First-principles data

At the DFT-r2SCAN level, the (001) surface of LiCaSb [Pnma] (ending in Li over Sb) shows a surface energy of 0.72 J/m2.